Within r2SCAN+U, SrMn(BO3)2 (space group No. 148) (absolute temperature 600 K) is found to have a κ_lat (a axis) of 5.5 W/(m·K), a phonon thermal conductivity along b of 5.5 W/(m·K) and a c-axis lattice thermal conductivity of 2.8 W/(m·K).
Within r²SCAN, LiCaSb (space group No. 62) (absolute temperature 300 K) is found to have a lattice thermal conductivity κL of 3.8 W/(m·K), an isotopically pure lattice thermal conductivity of 3.8 W/(m·K), a phonon thermal conductivity κph in grains of size 100 nm of 2.6 W/(m·K), a thermal diffusivity α (lattice only) of 2.4 mm²/s, an isochoric volumetric heat capacity of 1.55 MJ/(m³ K) and a heat-capacity-weighted mean anharmonic linewidth relative to frequency (%) of 1.7.
Sr3Ni2O5 (space group No. 71) (absolute temperature 600 K) was studied in r2SCAN+U, where its κ_lat (a axis) equals 2.6 W/(m·K), its phonon thermal conductivity along b equals 4.5 W/(m·K) and its c-axis lattice thermal conductivity equals 3.0 W/(m·K).
CeOCl (space group P4/nmm) (at 300 K) was studied in r2SCAN+U, where its κ_lat (a axis) equals 6.7 W/(m·K), its phonon thermal conductivity along b equals 6.7 W/(m·K) and its c-axis lattice thermal conductivity equals 2.1 W/(m·K).